{"formula": "YLuLi2O4", "sg": "Pmc2_1", "xc": "HSE", "net magnetic moment [μB/formula unit]": 0.00}
{"formula": "L12 NiPt3", "sg": "Pm-3m", "xc": "TM", "remark": "doubtful; other calculations of this phase find no net moment", "total magnetic moment per formula unit [μB]": 1.42}